First-principles data

Task: estimate the r2SCAN meta-GGA result for Th₂FeS₅ (C2/c).
Answer: Fe RMS displacement per axis at 0 K 0.051 Å, Th RMS displacement per axis at 0 K 0.031 Å and S RMS displacement per axis at 0 K 0.051 Å

Q: What does r²SCAN+U give for NaVSi2O6 (C2/c)?
A: The VB1–VB2 splitting in the spin channel of the VBM is 0.01 eV.